DFT results

Within PET-MAD scaled to r2SCAN, in a cluster expansion on structures that the potential relaxed and DFT didn't, hexagonal Zn3Ag2Ca in P6/mmm (pair: Ag Zn) is found to have an order–disorder transition temperature from an MLIP-based cluster expansion scaled to DFT of 330 K, a temperature of complete disorder from a cluster expansion fitted to a machine-learned potential and scaled to DFT of 1090 K, an antisite concentration at 1000 K from a DFT-scaled cluster expansion of a machine-learned potential of 53.3 % and an ordering energy from an MLIP-based cluster expansion, scaled to DFT of 16 meV per atom.